Task: estimate the DFT-r2SCAN result for InAl$_3$N$_2$P$_2$ (space group Cmm2, orthorhombic).
Answer: unit cell volume (16 atoms) 255.4 Å³

Q: What does DFT-r2SCAN give for Ca2MgAu (space group P4/mmm)?
A: The unit cell volume (Z = 1) is 109.2 Å³.

Task: estimate the DFT (LDA) result for zinc-blende GaAs.
Answer: unit cell volume 180.2 Å³ and number of formula units Z 4

Q: What does r2SCAN+SOC give for V2Rh3Ir3 (space group P-6m2)?
A: The unit cell volume is 108.8 Å³, the number of formula units Z is 1 and the volume per atom is 13.60 Å³.